Simulation summary

[r²SCAN+rVV10] TlPbO2Br in P21/m: unit cell volume (10 atoms) = 210.5 Å³
[r²SCAN+rVV10] monoclinic Tl2Ag2USe4 in No. 12: unit cell volume = 473.8 Å³, number of formula units Z = 2
[r2SCAN] Ru2BC3 in Fmm2: unit cell volume (Z = 8) = 431.2 Å³
[r2SCAN] cubic PdCu6Zn in No. 225: unit cell volume (Z = 4) = 389.8 Å³, volume per atom = 12.18 Å³